Computed values

[DFT (r2SCAN)] Ni2HoP2 (I4/mmm): real part of the relative permittivity at 633 nm = 1.8, optical dielectric constant (imaginary part, 633 nm) = 13
[DFT (r2SCAN)] Sb2H3P3O9 (P-1): shortest H–P bond length = 1.39 Å, shortest P–O bond length = 1.52 Å, shortest Sb–O bond length = 2.00 Å
[DFT-LDA] Ni2Zn3Sn2 (P63/mmc): near-Fermi-level density of states (DOS, window half-width ≈ 0.4 eV) = 0.287 states/eV per atom
[DFT (r2SCAN)] Au2BaAs2 (C2/m): density of states at the Fermi level = 0.41 per eV per atom
[SevenNet-l3i5 (machine-learned potential)] NiRhCaSi2 (I-4m2), uniaxial strain ∥ [110]: +2.4%, transverse dimensions constant (remark: without LO-TO splitting): top zone-centre optical mode = 334 cm^-1
[r²SCAN+rVV10] Sc3Si2 (P4/mbm): average volume per atom = 19.3 A^3/atom
[DFT (r2SCAN)] calcium titanate-type Al2MgO4: rms atomic displacement of magnesium per Cartesian direction at 0 K = 0.052 Å, rms atomic displacement of aluminum per Cartesian direction at 0 K = 0.042 Å, rms atomic displacement of oxygen per Cartesian direction at 0 K = 0.049 Å
[r²SCAN+rVV10] Ba4TeSeI2 (P2/m): E_form = -1.94 eV atom⁻¹
[CCSD(T) embedded in RPA+] C, interstitial aluminum diffusion, diamond-cubic, q=+3: Em (3D) = 1.95 eV
[DFT (r2SCAN)] PuMg3N4 (P2/c): effective hole mass along a direction tilted 13° from the normal to the a–b plane = 2.6 m0, hole band mass in a direction inclined at 13° to [100] = 5.6 m0, b-axis hole effective mass = 20 m0
[DFT (r2SCAN)] Al2PdY(001) surface (Cmcm), Al termination above YPd: work function = 4.13 eV
[r²SCAN+rVV10] TaGa3Sr3Si2O14 (P321): total (electronic + ionic) dielectric constant = 13.8 [measured: static permittivity 11.8 (langasite type, single crystal, along a, 298 K)]
[PET-OMAD-S (machine-learned potential)] SrIrCuZn (R3m): lowest optical phonon frequency at Γ (imaginary shown as negative) = 67.29 cm^-1
[DFT (r2SCAN)] Li4TiS4 (I-42m): average volume per atom = 20.5 A^3/atom
[r²SCAN+rVV10] NaPH2 (C2/c): calculated Eg = 2.62 eV
[hybrid DFT (HSE06)] SbN9 (R-3): calculated smallest direct gap = 3.64 eV, calculated band gap including spin-orbit coupling = 3.42 eV
[r²SCAN+U] SrNpF6 (Fm-3m): spontaneous magnetization = 0.18 T
[MS-PBEl] BiLu2O2 (I4/mmm), at 16 GPa: near-Fermi-level density of states (DOS, window half-width ≈ 0.2 eV) = 0.103 states/eV per atom
[r²SCAN+rVV10] LiBaYBr6 (P-31c): energy above the convex hull = 38 meV per atom, cohesive energy (E_coh) = 4.04 eV atom⁻¹, calculated density = 3.92 g/cm³
[DFT (r2SCAN)] SnIr4Sc3 (R-3m): density of states at the Fermi level with spin-orbit coupling = 0.35 per eV per atom
[DFT (r2SCAN)] Ir4HfY2Ge3 (P-4m2): shortest Ir–Ge bond length = 2.44 Å, shortest Hf–Ir bond length = 2.63 Å, shortest Y–Ge bond length = 3.11 Å
[hybrid DFT (HSE06)] RuCo2Sr3O9 (P1): highest Co on-site moment magnitude within atom-centered spheres = 2.92 μB, highest Ru on-site moment magnitude within atom-centered spheres = 1.04 μB, highest O on-site moment magnitude within atom-centered spheres = 0.20 μB
[DFT (r2SCAN)] RuErBa2O6(100) surface (Fm-3m) (remark: may be polar): E_surf = 1.17 J m-2
[DFT (r2SCAN)] HfNiCuAl (P-3m1): average volume per atom = 14.6 A^3/atom
[r²SCAN+U] LaCu3Ti4O12 (Im-3): real part of the relative permittivity at 633 nm = 6.7, optical dielectric constant (imaginary part, 633 nm) = 0.76
[DFT (PBEsol)] ZnHg2Cd2Se5 (R3m): lowest optical phonon frequency at Γ (imaginary shown as negative) = 19.41 cm^-1, lattice thermal conductivity (κxx + κyy + κzz)/3 at 300 K = 1.278 W/m-K, κph(300 K) perpendicular to the c axis = 1.543 W/m-K, lattice thermal conductivity (κxx + κyy + κzz)/3 at 300 K with one isotope per element = 1.289 W/m-K
[r²SCANh] L12 Rh3Ta: net magnetization = 0.00 μB/atom
[DFT (r2SCAN)] GaHf2C (R3m): worst-axis resistivity scaling figure of merit ρ0 × λ = 117 ×10⁻¹⁶ Ω m²
[HSE06 with spin–orbit coupling] InCl (Cmcm), mobile electrons: maximum power factor divided by relaxation time at 300 K = 9.6 ×10¹⁰ W/(m K² s), maximum power factor divided by relaxation time at 600 K = 27 ×10¹⁰ W/(m K² s), maximum power factor divided by relaxation time at 900 K = 48 ×10¹⁰ W/(m K² s)
[r²SCAN with HSE06 band edges] Na2Te2O5 (C2/c), tellurium self-interstitial (Te_i) (remark: further charges may be stable): zero-phonon line for electron capture in charge state +2 = 2.07 eV, dFC (electron capture, initial charge state +2) = 1.35 eV, average phonon energy for electron capture in charge state +2 = 29 meV, lower bound on the Huang–Rhys factor S for electron capture in charge state +2 = 46.5, classical barrier for nonradiative electron capture in the +2 charge state = 0.10 eV, peak emission energy Eem for electron capture at charge +2 (if radiative) = 0.73 eV
[DFT (r2SCAN)] ZnPd5Se (P4/mmm): vibrational free energy F_vib at T = 50 K = 25 meV per atom, vibrational free energy F_vib at T = 100 K = 20 meV per atom, vibrational free energy F_vib at T = 200 K = -3 meV per atom, vibrational free energy F_vib at T = 298 K = -37 meV per atom, vibrational free energy F_vib at T = 600 K = -184 meV per atom, vibrational free energy F_vib at T = 1000 K = -440 meV per atom
[DFT (r2SCAN)] RuCuZnGa (F-43m): average volume per atom = 13.1 A^3/atom